Formula & Space group & System & experiment & Method & Result \\
\hline
Au2 Mg1 Sc1 Si2 & P-6m2, no. 187 & - & - & r2SCAN & lowest q = 0 optical phonon frequency ν_opt (minus sign if imaginary) 76.97 cm^-1 \\
Mo1 S6 Ta1 V1 & P3m1, no. 156 & - & - & rVV10 & lowest q = 0 optical phonon frequency ν_opt (minus sign if imaginary) 21.78 cm^-1 \\
Al4 Ga1 Rh1 Sc1 & P4/mmm, no. 123 & - & - & PBEsol & lowest q = 0 optical phonon frequency ν_opt (minus sign if imaginary) 131.4 cm^-1; ρph(300 K) in the ab plane 11.71 μΩ·cm; 300 K lattice-scattering resistivity along c 17.89 μΩ·cm; dimensionless electron–phonon coupling λel-ph 0.273; average distance an electron travels between collisions at 300 K 12.05 nm \\
Ba1 Ni1 P2 V1 & I-4m2, no. 119 & under biaxial strain of +1.6% in the (110) plane & - & r2SCAN & lowest q = 0 optical phonon frequency ν_opt (minus sign if imaginary) 73.16 cm^-1 \\
C2 Cr1 La1 & Amm2, no. 38 & - & - & PBEsol & lowest q = 0 optical phonon frequency ν_opt (minus sign if imaginary) 168.8 cm^-1 \\
NiAs-type BaO & P63/mmc & +2.4% uniaxial strain along [1-100] & unstrained BaO (Fm-3m): electronic permittivity 3.9 (square of refractive index), refractive index 1.98 (at 589.3 nm, 293 K) & PBEsol & lowest q = 0 optical phonon frequency ν_opt (minus sign if imaginary) 80.18 cm^-1; average high-frequency dielectric constant 4.653; static refractive index n(0) averaged over directions 2.157 \\
Al1 Cu7 & Fm-3m, no. 225 & in the Rh7Al lattice & - & r2SCAN & lowest q = 0 optical phonon frequency ν_opt (minus sign if imaginary) 82.00 cm^-1 \\
Co4 Ni1 & Immm, no. 71 & +2.4% (100) biaxial strain, out-of-plane dimension fixed & - & r2SCAN & lowest q = 0 optical phonon frequency ν_opt (minus sign if imaginary) 112.2 cm^-1 \\
Bi2 S2 Se1 & R3m, no. 160 & - & - & rev-vdW-DF2 & lowest q = 0 optical phonon frequency ν_opt (minus sign if imaginary) 40.86 cm^-1 \\
LiGaSn2O6 & R3 & - & - & SevenNet-0+D3(BJ) (machine-learned potential) & lowest q = 0 optical phonon frequency ν_opt (minus sign if imaginary) 144.4 cm^-1 \\
Ag2 Al2 La1 & I4/mmm, no. 139 & - & - & HSE06 & lowest q = 0 optical phonon frequency ν_opt (minus sign if imaginary) 60.04 cm^-1 \\
gamma''-NbNi3 & - & - & - & SG4 & lowest q = 0 optical phonon frequency ν_opt (minus sign if imaginary) 183.8 cm^-1 \\